Simulation summary

At the DFT-r2SCAN level, RhSiTe (P2₁/c) shows a r2SCAN gap without SOC of 0.67 eV.

According to DFT-r2SCAN, SrP₈N₁₄ (Cmcm) (for T = 600 K) has a frequency below which phonons contribute 50% of κL in 100 nm grains of 188 cm-1 and a frequency below which phonons contribute 90% of κL in 100 nm grains of 475 cm-1.

According to DFT-r2SCAN, WRu3 (I4/mmm) has an average Bader charge of W of 0.90 e and an average Bader charge of Ru of -0.30 e.

At the DFT-r2SCAN level, Y₂Pt₄Zn₃Ga (P4̄m2) shows a ΔEf of -0.89 eV per atom.